Computed values

r2SCAN+rVV10 predicts that Im-3m W(100) on I-4m2 KGa3(112) has a shortest distance across of 2.58 Å and an interface dipole of 0.82 eV.
r2SCAN+rVV10 gives P6/mmm VB2(10-12) on P-4m2 HgCdTe2(001) [zincblende (100)] a shortest distance across of 2.55 Å and an interface dipole of -0.53 eV.
r2SCAN+rVV10 predicts that PdGe(011) deposited on trigonal GeO2(10-10) has a shortest distance across of 1.75 Å.
r2SCAN+rVV10 gives Al(100) deposited on B(11-20) a shortest distance across of 2.11 Å and an interface dipole of 0.832 eV.
r2SCAN+rVV10 gives F-43m ZnSe(100) on F-43m AlAs(100), fit 2 a shortest distance across of 2.39 Å.
r2SCAN+rVV10 gives V3B4(001) deposited on TiO2(100) [P42/mnm] a shortest distance across of 1.85 Å and an interface dipole of -1.43 eV.
r2SCAN+rVV10 predicts that tetragonal HfO2(001) deposited on Sr3GeO(010) has a shortest distance across of 1.97 Å and an interface dipole of 1.21 eV.
r2SCAN+rVV10 predicts that Pn-3m SiC2N4(100) on P21/c HfO2(11-1) has a shortest distance across of 1.63 Å.
r2SCAN+rVV10 gives P63/mmc Ti(10-11) on Fm-3m Be2C(111) a shortest distance across of 2.29 Å and an interface dipole of 0.705 eV.
r2SCAN+rVV10 gives NiTe2(0001) deposited on cubic ZnS(111)A a shortest distance across of 2.90 Å and an interface dipole of -0.372 eV.
r2SCAN+rVV10 predicts that Co2MnSi(110) deposited on KH(100), lattice match 2 has a shortest distance across of 1.75 Å and an interface dipole of 2.37 eV.
r2SCAN+rVV10 predicts that P4/nmm ZrSiS(001) on F-43m AlP(100) has a shortest distance across of 2.42 Å and an interface dipole of -0.83 eV.